r2SCAN gives 3R-AgRhO$_2$ a ∂P$_a$/∂T at constant strain at room temperature of 2.8 MPa/K, a temperature derivative of thermal pressure in the b direction at room temperature of 2.8 MPa/K and a thermal pressure coefficient along the c axis at room temperature of 3.4 MPa/K.